Simulation summary

r²SCAN predicts that a (001)-oriented surface of La3Mn4Sn4 intermetallic [#71] (outermost layer LaSn2, subsurface La and, on the other side, outermost layer La, subsurface 2 Mn) has a mean surface energy of 1.13 J/m² and a mean tensile surface stress averaged over directions of 1.1 N/m.
r²SCAN predicts that the (011) surface of TaNb2B4 [Immm] (ending in B over B and B and, on the other side, ending in Nb over Ta) has a mean surface energy of 3.67 J/m² and a mean tensile surface stress averaged over directions of 2.7 N/m.
r²SCAN predicts that a (100)-oriented surface of lanthanum ruthenium rhodium arsenide La2RuRh3As4 [#115] (outermost layer LaRuRhAs2, subsurface LaRh2As2 and, on the other side, outermost layer LaRh2As2, subsurface LaRuRhAs2) has a mean surface energy of 1.08 J/m² and a mean tensile surface stress averaged over directions of 2.5 N/m.
r²SCAN predicts that the Heusler Co2HfGa (100) surface (outermost layer 2 Co, subsurface HfGa and, on the other side, outermost layer HfGa, subsurface 2 Co) has a mean surface energy of 2.59 J/m² and a mean tensile surface stress averaged over directions of 3.5 N/m.
r2SCAN+rVV10 gives the (10-10) surface of Mn3Cr2Te8 [P-3m1] (ending in 2 Te over MnCr2 and, on the other side, ending in 2 Te over 2 Mn) a mean surface energy of 0.63 J/m² and a mean tensile surface stress averaged over directions of 0.5 N/m.
r²SCAN gives the (0001) surface of PtPb [P63/mmc] (ending in Pb over Pt and, on the other side, ending in Pt over Pb) a mean surface energy of 1.26 J/m² and a mean tensile surface stress averaged over directions of 0.7 N/m.
r²SCAN gives a (10-11)-oriented surface of magnesium silicide Mg15Si [#187] (outermost layer Mg3Si, subsurface 4 Mg and, on the other side, outermost layer 4 Mg, subsurface 4 Mg and 4 Mg) a mean surface energy of 0.68 J/m² and a mean tensile surface stress averaged over directions of 1.1 N/m.
r²SCAN gives a (001)-oriented surface of terbium ruthenium germanide TbRu2Ge2 [#139] (outermost layer Tb, subsurface Ge and, on the other side, outermost layer Ge, subsurface 2 Ru) a mean surface energy of 1.36 J/m² and a mean tensile surface stress averaged over directions of 0.4 N/m.
r²SCAN predicts that the (11-26) surface of Zr3O [R32] (ending in half a plane of O over 3 Zr) has a mean surface energy of 1.81 J/m² and a mean tensile surface stress averaged over directions of 1.8 N/m.
r2SCAN+rVV10 predicts that a (001)-oriented surface of silver cadmium indium sulfide AgCd2InS4 [#8] (outermost layer Cd, subsurface S and, on the other side, outermost layer Ag, subsurface S) has a mean surface energy of 0.53 J/m² and a mean tensile surface stress averaged over directions of -0.3 N/m.
r²SCAN predicts that the (100) surface of Y2Ni3PdGa4 [P-4m2] (ending in YNiPdGa2 over YNi2Ga2 and, on the other side, ending in YNi2Ga2 over YNiPdGa2) has a mean surface energy of 1.50 J/m² and a mean tensile surface stress averaged over directions of 0.9 N/m.
r2SCAN+rVV10 gives the ordered CuGaTe1.5S0.5 (11-1) surface [#5] (outermost layer GaTe, subsurface Te and, on the other side, outermost layer CuGaTeS, subsurface Cu) a mean surface energy of 0.51 J/m² and a mean tensile surface stress averaged over directions of 0.5 N/m.
r2SCAN+rVV10 gives the (100) surface of alpha-Hg3S2Cl2 [I213] (ending in 2 Cl over 2 Hg and, on the other side, ending in Hg over 2 S) a mean surface energy of 0.40 J/m², a filled surface states above valence top of 0.82 eV and a mean tensile surface stress averaged over directions of 0.0 N/m.
r2SCAN+rVV10 predicts that a (001)-oriented surface of CaIn3Bi4 intermetallic [#12] (outermost layer In, subsurface Bi and, on the other side, outermost layer Bi, subsurface In) has a mean surface energy of 0.42 J/m² and a mean tensile surface stress averaged over directions of 0.7 N/m.
r²SCAN predicts that the (100) surface of Zr6O11 [Pmm2] (ending in Zr3O6 over Zr3O5 and, on the other side, ending in Zr3O5 over Zr3O6) has a mean surface energy of 1.48 J/m² and a mean tensile surface stress averaged over directions of 2.2 N/m.
r²SCAN gives a (11-1)-oriented surface of AgHfO(PO4) [#15] (outermost layer Ag, subsurface 2 O and, on the other side, outermost layer O, subsurface Hf) a mean surface energy of 0.97 J/m², an empty surface states below conduction bottom of 0.19 eV and a mean tensile surface stress averaged over directions of 0.1 N/m.
r2SCAN+rVV10 predicts that the ordered BaTe0.25Se0.5S0.25 (001) surface [#74] (outermost layer Ba2SeS, subsurface Ba2TeSe and, on the other side, outermost layer Ba2TeSe, subsurface Ba2SeS) has a mean surface energy of 0.41 J/m², a filled surface states above valence top of 0.29 eV and a mean tensile surface stress averaged over directions of 0.6 N/m.
r2SCAN+rVV10 predicts that the Y8SiTe4Se3 (10-11) surface [#166] (outermost layer half a plane of Y, subsurface 2 Y, SiTe2Se, 2 Y, 2 Y and Te2Se2 and, on the other side, outermost layer half a plane of Y, subsurface Te2Se2, 2 Y and 2 Y) has a mean surface energy of 1.26 J/m² and a mean tensile surface stress averaged over directions of 0.6 N/m.
r²SCAN gives a (210)-oriented surface of niobium ruthenium boride Nb3Ru5B2 [#127] (outermost layer Ru2B2, subsurface Ru and, on the other side, outermost layer Nb, subsurface Nb and NbRu3) a mean surface energy of 3.09 J/m² and a mean tensile surface stress averaged over directions of 2.5 N/m.
r²SCAN predicts that a (100)-oriented surface of La2MgCo intermetallic [#12] (outermost layer La, subsurface La and Co and, on the other side, outermost layer Mg, subsurface Mg) has a mean surface energy of 0.77 J/m² and a mean tensile surface stress averaged over directions of 0.2 N/m.
r²SCAN gives the Zr4CO (10-1) surface [#10] (outermost layer Zr, subsurface C and, on the other side, outermost layer Zr, subsurface O) a mean surface energy of 1.84 J/m² and a mean tensile surface stress averaged over directions of 1.8 N/m.
r²SCAN gives the (11-20) surface of Y3PtAl3Ge2 [P-62m] (ending in Al over 2 Y and, on the other side, ending in 2 Al over PtGe2) a mean surface energy of 1.17 J/m² and a mean tensile surface stress averaged over directions of 1.0 N/m.
r²SCAN predicts that the ordered Zr0.5Ti1.5Cu (001) surface [#99] (outermost layer Ti, subsurface Ti and Cu and, on the other side, outermost layer Cu, subsurface Zr) has a mean surface energy of 1.95 J/m² and a mean tensile surface stress averaged over directions of 0.9 N/m.
r²SCAN predicts that the L10 MnPd (001) surface [#123] (outermost layer Mn, subsurface Pd and, on the other side, outermost layer Pd, subsurface Mn) has a mean surface energy of 1.93 J/m² and a mean tensile surface stress averaged over directions of 1.0 N/m.
r²SCAN gives a (001)-oriented surface of MnCo5Al4 intermetallic [#123] (outermost layer Mn, subsurface Co and, on the other side, outermost layer Co, subsurface Al, Co, Al, Co, Al, Co and Al) a mean surface energy of 2.28 J/m² and a mean tensile surface stress averaged over directions of 3.5 N/m.
r²SCAN gives a (011)-oriented surface of Sc3Ir4Al intermetallic [#47] (outermost layer ScIr, subsurface ScIr and IrAl and, on the other side, outermost layer ScIr, subsurface IrAl) a mean surface energy of 2.47 J/m² and a mean tensile surface stress averaged over directions of 3.3 N/m.
r²SCAN predicts that the (0001) surface of Sc10Ge6C [P-31m] (ending in 3 Ge over 3 Sc and, on the other side, ending in 2 Sc over 3 Ge) has a mean surface energy of 1.33 J/m² and a mean tensile surface stress averaged over directions of 0.0 N/m.
r²SCAN predicts that a (101)-oriented surface of Sc4Cu3Ag intermetallic [#123] (outermost layer Cu, subsurface Cu and, on the other side, outermost layer Sc, subsurface Sc) has a mean surface energy of 1.67 J/m² and a mean tensile surface stress averaged over directions of 0.8 N/m.
r²SCAN gives a (110)-oriented surface of yttrium ruthenium boride YRu4B4 [#142] (outermost layer RuB, subsurface Y and, on the other side, outermost layer B, subsurface Ru) a mean surface energy of 2.47 J/m² and a mean tensile surface stress averaged over directions of 1.4 N/m.
r²SCAN gives the (001) surface of La2NiRh2 [Cmce] (ending in Ni over La and, on the other side, ending in La over 2 Rh) a mean surface energy of 1.30 J/m² and a mean tensile surface stress averaged over directions of 1.6 N/m.
r²SCAN predicts that the (100) surface of ScPdGa [Pnma] (ending in Sc over Sc and, on the other side, ending in Ga over Pd) has a mean surface energy of 1.47 J/m² and a mean tensile surface stress averaged over directions of 1.1 N/m.
r²SCAN predicts that a (110)-oriented surface of yttrium nickel boride YNiB4 [#139] (outermost layer B, subsurface B and Y and, on the other side, outermost layer Ni, subsurface B) has a mean surface energy of 2.51 J/m² and a mean tensile surface stress averaged over directions of 1.4 N/m.